{"formula": "tetragonal GaInN2", "sg": "No. 115", "xc": "DFT-PBE", "unit cell volume (4 atoms) [Å³]": 55.94}
{"formula": "tetragonal AgScSe2", "sg": "No. 123", "xc": "DFT (LDA)", "unit cell volume [Å³]": 79.76, "number of atoms in the cell": 4}
{"formula": "tetragonal AlSc2Si2", "sg": "No. 127", "xc": "DFT-r2SCAN", "unit cell volume [Å³]": 173.2, "number of formula units Z": 2}
{"formula": "cubic AlMnPtRu", "sg": "No. 216", "xc": "DFT-PBEsol", "unit cell volume [Å³]": 216.8, "number of formula units Z": 4}
{"formula": "orthorhombic CaCdMn2O6", "sg": "No. 31", "xc": "DFT-r2SCAN", "unit cell volume [Å³]": 204.4, "number of formula units Z": 2}
{"formula": "orthorhombic perovskite InO3Pr", "xc": "DFT-r2SCAN", "unit cell volume (Z = 4) [Å³]": 277.4, "volume per atom [Å³]": 13.87}
{"formula": "pyrite-type MnTe2", "sg": "No. 205", "xc": "r2SCAN+rVV10", "unit cell volume [Å³]": 328.2, "number of formula units Z": 4}
{"formula": "orthorhombic HfN2Pt3Zr4", "sg": "No. 69", "xc": "DFT-HSE06", "unit cell volume (Z = 4) [Å³]": 668.3}